{"formula": "HfTiCSb", "sg": "P-3m1, no. 164", "xc": "r²SCAN", "electrons per atom (filled shells, Hf 5d)": 3.0, "electrons per atom (filled shells, Ti 3d)": 2.9, "band centre from the Fermi level (filled shells, Ti 3d) [eV]": -2.38, "electrons per atom (filled shells, C 2p)": 3.4, "band centre from the Fermi level (filled shells, C 2p) [eV]": -3.64, "electrons per atom (filled shells, Sb 5s)": 1.6}
{"formula": "Pd4AuGa", "sg": "Cmmm, no. 65", "xc": "r²SCAN", "electrons per atom (filled shells, Pd 4d)": 9.4, "band centre from the Fermi level (filled shells, Pd 4d) [eV]": -2.49, "electrons per atom (filled shells, Au 5d)": 9.6, "band centre from the Fermi level (filled shells, Au 5d) [eV]": -4.51, "electrons per atom (filled shells, Ga 4s)": 1.2, "band centre from the Fermi level (filled shells, Ga 4s) [eV]": -6.81}